Calculated properties

Compound & Space group & Functional & Orbital-resolved DOS at EF for Hf 5d (eV⁻¹ per Hf atom) & Orbital-resolved DOS at EF for Rh 4d (eV⁻¹ per Rh atom) & Orbital-resolved DOS at EF for Zn 3d (eV⁻¹ per Zn atom) \\
\hline
HfRh4Zn3 & P4/mmm & r2SCAN & 0.25 & 0.42 & 0.011 \\